First-principles data

When CoSc3B7 (Cmcm) is calculated with r2SCAN, the ħω_p is 2.25 eV, the Fermi velocity vF (rms) is 2.41 ×10⁵ m/s, the product of resistivity and mean free path is 26.0 ×10⁻¹⁶ Ω m², the lowest free-carrier plasma energy is 1.81 eV, the maximum plasma frequency is 2.91 eV and the ρλ product along the best axis is 16.7 ×10⁻¹⁶ Ω m². We ran r2SCAN+rVV10 on SnAs3Te6 (P2_1/m) and found that its ħω_p is 1.51 eV, its Fermi velocity vF (rms) is 3.03 ×10⁵ m/s, its product of resistivity and mean free path is 72.4 ×10⁻¹⁶ Ω m², its lowest free-carrier plasma energy is 0.83 eV, its maximum plasma frequency is 2.13 eV and its ρλ product along the best axis is 39.4 ×10⁻¹⁶ Ω m². When Pt2O3F2 (P-1) is calculated with r2SCAN, the ħω_p is 1.04 eV, the Fermi velocity vF (rms) is 1.23 ×10⁵ m/s, the product of resistivity and mean free path is 61.3 ×10⁻¹⁶ Ω m², the lowest free-carrier plasma energy is 0.69 eV, the maximum plasma frequency is 1.35 eV and the ρλ product along the best axis is 39.7 ×10⁻¹⁶ Ω m². We ran r2SCAN+rVV10 on YLaAs2 (R-3m) and found that its ħω_p is 1.05 eV, its Fermi velocity vF (rms) is 4.27 ×10⁵ m/s, its product of resistivity and mean free path is 198 ×10⁻¹⁶ Ω m², its lowest free-carrier plasma energy is 1.05 eV, its maximum plasma frequency is 1.06 eV and its ρλ product along the best axis is 197 ×10⁻¹⁶ Ω m².